Simulation summary

r2SCAN, for the best-conducting or the mean polarisation predicts that intermetallic Pm2Au5 (space group Ibam, orthorhombic) (remark: above a zero of ε1 at 3.16 eV that is too damped to count) has an energy of the lowest plasmon for the best-conducting or the mean polarisation of 11.72 eV.